Simulation summary

formula & space group & method & result \\
\hline
Ca$_3$Ag$_7$Zn$_4$ & C2/m, No. 12 & r²SCAN & nearest-neighbour bond length d(Ag–Zn) 2.61 Å; nearest-neighbour bond length d(Ca–Zn) 3.12 Å \\
K$_2$Li$_3$GaO$_4$ & P2$_1$/c, No. 14 & r²SCAN & nearest-neighbour bond length d(Ga–O) 1.85 Å; nearest-neighbour bond length d(Li–O) 1.90 Å; nearest-neighbour bond length d(K–Li) 2.70 Å; nearest-neighbour bond length d(K–O) 2.70 Å \\
K$_5$I$_4$Cl & Immm, No. 71 & r2SCAN+rVV10 & nearest-neighbour bond length d(K–Cl) 3.20 Å; nearest-neighbour bond length d(K–I) 3.42 Å \\
CaZrMn$_4$Si$_4$ & P4/mmm, No. 123 & r²SCAN & nearest-neighbour Si–Si distance 2.34 Å; nearest-neighbour bond length d(Mn–Si) 2.36 Å; nearest-neighbour bond length d(Zr–Si) 2.94 Å; nearest-neighbour bond length d(Ca–Si) 2.98 Å \\
Ni$_2$MnSi & I-4m2, No. 119 & r²SCAN & nearest-neighbour bond length d(Ni–Mn) 2.50 Å; nearest-neighbour bond length d(Ni–Si) 2.50 Å \\
KBaRhF$_6$ & F-43m, No. 216 & r²SCAN & nearest-neighbour bond length d(Rh–F) 1.97 Å; nearest-neighbour bond length d(Ba–F) 2.88 Å; nearest-neighbour bond length d(K–F) 2.88 Å \\
HfZnGa$_6$ & P4/mmm, No. 123 & r²SCAN & nearest-neighbour bond length d(Zn–Ga) 2.79 Å; nearest-neighbour Ga–Ga distance 2.82 Å; nearest-neighbour bond length d(Hf–Ga) 2.90 Å \\
HfTa$_2$Si & Cmcm, No. 63 & r²SCAN & nearest-neighbour bond length d(Ta–Si) 2.59 Å; nearest-neighbour bond length d(Hf–Si) 2.77 Å \\
Na$_3$AlS$_3$ & P2$_1$/c, No. 14 & r²SCAN & nearest-neighbour bond length d(Al–S) 2.22 Å; nearest-neighbour bond length d(Na–S) 2.76 Å \\
IrCu2Zn2 & C2/c & r²SCAN & nearest-neighbour bond length d(Cu–Zn) 2.58 Å; nearest-neighbour bond length d(Ir–Zn) 2.59 Å \\
Tb$_3$CuSiS$_7$ & P6$_3$, No. 173 & r²SCAN & nearest-neighbour bond length d(Si–S) 2.10 Å; nearest-neighbour bond length d(Cu–S) 2.23 Å; nearest-neighbour bond length d(Tb–S) 2.77 Å \\
RbLaTiSe$_4$ & P2$_1$/m, No. 11 & r2SCAN+rVV10 & nearest-neighbour bond length d(Ti–Se) 2.35 Å; nearest-neighbour bond length d(La–Se) 3.04 Å; nearest-neighbour bond length d(Rb–Se) 3.40 Å \\